When amorphous B$_{0.9}$Nb$_{0.1}$O$_{1.6}$ on GaN is calculated with r2SCAN with hybrid band edges (remark: a learned potential made the glass; this method failed a lab check: barrier for electrons), the ΔE$_c$ (B$_{0.9}$Nb$_{0.1}$O$_{1.6}$ relative to GaN) is 2.529 eV.

When InGaAs$_2$(112) [P-4m2] [zincblende (110)] contacted by Nb(110) [Im-3m] is calculated with r2SCAN+rVV10 with HSE06 band edges (remark: this method failed a lab check: a barrier's change between two metals on one substrate), the n-type barrier height is -0.140 eV and the p-type barrier height is 0.699 eV.

We ran r2SCAN with HSE06 band edges on Ta$_2$Ni on InGaP$_2$(001) (remark: this method failed its lab check) and found that its n-type barrier height is 0.71 eV and its p-type barrier height is 1.02 eV.

We ran r2SCAN+rVV10 with HSE06 band edges on MoSSe monolayer (S side down) in contact with Ga(010) (remark: this method failed a lab check: a barrier's change between two contacts, against spectra) and found that its n-type barrier height is 0.416 eV and its p-type barrier height is 1.53 eV.

We ran r2SCAN+rVV10 with HSE06 band edges on the Ru(0001)/Ta$_2$O$_5$(110) interface and found that its n-type barrier height is 1.88 eV.

We ran r2SCAN+rVV10 with HSE06 band edges on Fm-3m YH2(110) on I4/mmm Ba2ZrO4(110) (remark: this method failed a lab check: a barrier's change between two metals on one substrate) and found that its n-type barrier height is 0.395 eV and its p-type barrier height is 4.21 eV.

We ran r2SCAN with HSE06 band edges on WNi$_4$ on CdS(0001) (remark: this method failed its lab check) and found that its n-type barrier height is 0.14 eV and its p-type barrier height is 2.02 eV.

When VSi2 on CdS(0001) is calculated with r2SCAN with HSE06 band edges (remark: this method failed a lab check: a barrier's change between two contacts on one III–V crystal; this method failed a lab check: a barrier's change between two nitrides or other such compounds on Si or Ge), the n-type barrier height is -0.15 eV and the p-type barrier height is 2.31 eV.

We ran r2SCAN+rVV10 with HSE06 band edges on P63/mmc ZrNi3(10-10) on P-4m2 Ga2AsP(100) [zincblende (110)] (remark: this method failed a lab check: a barrier's change between two metals on one substrate) and found that its n-type barrier height is 0.98 eV and its p-type barrier height is 0.78 eV.

When the Ni(111)/GaN(10−10) interface is calculated with r2SCAN+rVV10 with HSE06 band edges, the n-type barrier height is 1.55 eV. In the lab, Ni on GaN shows a Schottky barrier for electrons of 1.15 eV (n-type, chemically cleaned, air-exposed, I-V).

When Te(10-10) [P3$_1$21] contacted by FePd(100) [P4/mmm] is calculated with r2SCAN+rVV10 with HSE06 band edges (remark: this method failed a lab check: a barrier's change between two metals on one substrate), the n-type barrier height is 0.33 eV and the p-type barrier height is 0.08 eV.

When amorphous Zr$_x$Si$_{1-x}$O$_2$ (x = 0.8) on WS$_2$ monolayer is calculated with r2SCAN with hybrid band edges (remark: a learned potential made the glass; this method failed its lab check), the ΔE$_c$ (Zr$_{0.8}$Si$_{0.2}$O$_2$ relative to WS$_2$) is 1.439 eV and the ΔE$_v$ (WS$_2$ relative to Zr$_{0.8}$Si$_{0.2}$O$_2$) is 2.573 eV.

We ran r2SCAN+rVV10 with HSE06 band edges on SrWO$_4$(001) [I4$_1$/a] contacted by YbIn(100) [Pm-3m] (remark: this method failed a lab check: a barrier's change between two metals on one substrate) and found that its n-type barrier height is 0.48 eV and its p-type barrier height is 5.47 eV.

When CaBr$_2$(010) [Pnnm] contacted by As(0001) [R-3m] is calculated with r2SCAN+rVV10 with HSE06 band edges (remark: this method failed a lab check: a barrier's change between two metals on one substrate), the n-type barrier height is 2.74 eV and the p-type barrier height is 3.15 eV.

When SnSe monolayer in contact with Ag(100) is calculated with r2SCAN+rVV10 with HSE06 band edges (remark: this method failed a lab check: a barrier's change between two contacts, against spectra), the n-type barrier height is 0.580 eV and the p-type barrier height is 0.965 eV.

We ran r2SCAN with HSE06 band edges on PdTe on β-Ga2O3(001) (remark: this method failed its lab check) and found that its n-type barrier height is 1.40 eV and its p-type barrier height is 2.78 eV.

When Mo$_3$Si on ZnSe(110) is calculated with r2SCAN with HSE06 band edges (remark: this method failed a lab check: a barrier's change between two contacts on one III–V crystal; this method failed a lab check: a barrier's change between two nitrides or other such compounds on Si or Ge), the n-type barrier height is 1.08 eV and the p-type barrier height is 1.21 eV.

When Pnma TiSi(001) on Pmn21 Cu2CdSiS4(010) is calculated with r2SCAN+rVV10 with HSE06 band edges (remark: this method failed a lab check: a barrier's change between two metals on one substrate), the n-type barrier height is 1.01 eV and the p-type barrier height is 1.35 eV.

When MoSi$_2$ on GaN(0001) is calculated with r2SCAN with HSE06 band edges (remark: this method failed its lab check), the n-type barrier height is 1.17 eV and the p-type barrier height is 1.98 eV.

We ran r2SCAN with HSE06 band edges on Rh2Si on Si(111) and found that its n-type barrier height is 0.647 eV and its p-type barrier height is 0.472 eV.

We ran r2SCAN+rVV10 with HSE06 band edges on the Ni(001)/PbWO$_4$(101) interface and found that its n-type barrier height is 1.78 eV.

We ran r2SCAN with HSE06 band edges on Rh2Si on Si(001), with segregated O (remark: this method failed its lab check) and found that its n-type barrier height is 0.59 eV and its p-type barrier height is 0.53 eV.

We ran r2SCAN with HSE06 band edges on MgIr$_2$ on α-Ga$_2$O$_3$(0001) (remark: this method failed its lab check) and found that its n-type barrier height is 0.38 eV and its p-type barrier height is 4.24 eV.

When Bi$_2$S$_3$(100) [Pnma] contacted by MnIr(110) [P4/mmm] is calculated with r2SCAN+rVV10 with HSE06 band edges (remark: this method failed a lab check: a barrier's change between two metals on one substrate), the n-type barrier height is -0.576 eV and the p-type barrier height is 2.20 eV.

When Fm-3m Al(111) on Ibam Ba2ZnSb2(010) is calculated with r2SCAN+rVV10 with HSE06 band edges (remark: this method failed a lab check: a barrier's change between two metals on one substrate), the n-type barrier height is 0.175 eV and the p-type barrier height is 0.440 eV.

When the Ni(001)/La$_2$O$_3$(0001) interface is calculated with r2SCAN+rVV10 with HSE06 band edges, the n-type barrier height is 1.77 eV.

When P-62m Pd2Ge(10-11) on Fm-3m Na2S(110) is calculated with r2SCAN+rVV10 with HSE06 band edges (remark: this method failed a lab check: a barrier's change between two metals on one substrate), the n-type barrier height is 1.20 eV and the p-type barrier height is 2.39 eV.

We ran r2SCAN with HSE06 band edges on Tm on GaP(110) (remark: this method failed a lab check: a barrier's change between two contacts on one III–V crystal; this method failed a lab check: a barrier's change between two nitrides or other such compounds on Si or Ge; 4f levels left out) and found that its n-type barrier height is 1.01 eV and its p-type barrier height is 1.22 eV.

When LaCuO$_2$(01-12) [R-3m] contacted by Au(111) [Fm-3m] is calculated with r2SCAN+rVV10 with HSE06 band edges (remark: this method failed a lab check: a barrier's change between two metals on one substrate), the n-type barrier height is 2.09 eV and the p-type barrier height is 1.73 eV.

When SrSi on α-Ga$_2$O$_3$(0001) is calculated with r2SCAN with HSE06 band edges (remark: this method failed its lab check), the n-type barrier height is 0.03 eV and the p-type barrier height is 4.60 eV.

We ran r2SCAN with HSE06 band edges on VH$_2$ on β-Ga$_2$O$_3$(100) (remark: this method failed its lab check) and found that its n-type barrier height is 0.28 eV and its p-type barrier height is 3.91 eV.

When Zr5Pb3 on 6H-SiC(000-1) is calculated with r2SCAN with HSE06 band edges (remark: this method failed its lab check), the n-type barrier height is 1.42 eV and the p-type barrier height is 1.49 eV.